Compound; Space group; Theory; Real part of the dielectric function at 633 nm; Imaginary permittivity ε″ at 633 nm
ordered LaMg₀.₅Zn₁.₅Pd₂; #115; DFT (r2SCAN); -7.9; 11
Ca4Ga3; R-3m; DFT (r2SCAN); -8.3; 16
CrZnAl₂; #123; DFT (r2SCAN); 0.79; 19
Sc₃AgC; #74; DFT (r2SCAN); 11; 15
Pd₂Cu₂Sb; #166; DFT (r2SCAN); -5.6; 7.9
Ho₄PdGa₁₂; #229; DFT (r2SCAN); -4.9; 28
LiZrPt; Cmcm; DFT (r2SCAN); -2.9; 14
B2 TaW; -; DFT (r2SCAN); -3.2; 15
Mo₂Cr₃C₂; #12; DFT (r2SCAN); 3.1; 33
ThGe; #225; DFT (r2SCAN); 4.6; 13
ScCu₃Ge₂; #12; DFT (r2SCAN); -2.2; 21
La₃U₂Tc₄; #12; DFT (r2SCAN); -1.0; 27
MgRuRhSb; #216; DFT (r2SCAN); 4.9; 21
ScZr₂InB; #123; DFT (r2SCAN); 12; 20
Rh₂Au₂Zn₃; #166; DFT (r2SCAN); -5.4; 22
Ta₃Ge₂; #127; DFT (r2SCAN); -0.83; 25
Fe₃Co₅; #123; DFT (r2SCAN); -1.9; 17
La2Rh4ZnAs3; P-4m2; DFT (r2SCAN); 2.6; 17
Mg₃Ni₄P₄; #71; DFT (r2SCAN); 7.3; 16
Ti2PtAl; F-43m; DFT (r2SCAN); 22; 22
Sr₂Zn₂Si; #12; DFT (r2SCAN); -0.27; 15
BaPt₆B₂; #191; DFT (r2SCAN); 1.9; 12
Zr₂GaSn; #11; DFT (r2SCAN); 4.7; 17
MnRhAu₂; #123; DFT (r2SCAN); -1.9; 29
CaLa₃Pd₁₂; #123; DFT (r2SCAN); 17; 17
Nb₃PdC; #63; DFT (r2SCAN); 0.50; 27
Hf5PdSn3; P63/mcm; DFT (r2SCAN); 3.4; 19
NbZn₇; #225; DFT (r2SCAN); 5.3; 15
Sc2TiZn6; P6/mmm; DFT (r2SCAN); -4.4; 15
Ti4Ta2NbMo2; P-1; DFT (r2SCAN); -4.6; 19
Sr₄InO₅; #79; DFT (r2SCAN); 3.9; 0.04
La4GaBiN; Cmcm; r²SCAN+rVV10; 2.6; 12